Simulation summary

Within rev-vdW-DF2, GeICl (Pmmn) is found to have a volume of the unit cell (6 atoms) of 186.8 Å³ and a volume per atom of 31.13 Å³. Within PET-OMat-S (machine-learned potential), SrMg2Hg2 intermetallic (I4/mmm) is found to have a volume of the unit cell (Z = 2) of 271.3 Å³. C2H2BrN3 (Pbca) was studied in r2SCAN+rVV10, where its volume of the unit cell equals 811.5 Å³, its number of atoms in the cell equals 64 and its volume per atom equals 12.68 Å³. C2Ge7Si3 (P3m1) was studied in vdW-DF3-opt2, where its volume of the unit cell equals 221.7 Å³, its number of formula units Z equals 1 and its volume per atom equals 18.47 Å³. Ni3AuN (Pm-3m) was studied in r2SCAN meta-GGA, where its volume of the unit cell equals 54.90 Å³ and its number of atoms in the cell equals 5. Within r2SCAN meta-GGA, RhPdAuIn2 intermetallic (Cmmm) is found to have a volume of the unit cell of 342.4 Å³ and a number of formula units Z of 4. Ba2ZrTiO6 (barium zirconium titanium oxide) (P4/mmm) was studied in DFT-LDA, where its volume of the unit cell equals 134.2 Å³, its number of atoms in the cell equals 10 and its volume per atom equals 13.42 Å³. MgTiNi4 intermetallic (F-43m) was studied in MACE-MPA-0 (machine-learned potential), where its volume of the unit cell (Z = 4) equals 305.9 Å³ and its volume per atom equals 12.74 Å³.